Simulation summary

SevenNet-0+D3(BJ) (machine-learned potential) run on monoclinic NbInLu4O10 (space group Cc, #9) finished: unit cell volume = 969.9 Å³, number of atoms in the cell = 64